1. CdI2-type magnesium iodide: revTPSS (remark: it relaxed far from the starting structure) cell volume V (3 atoms) 131.5 Å³, volume per atom 43.83 Å³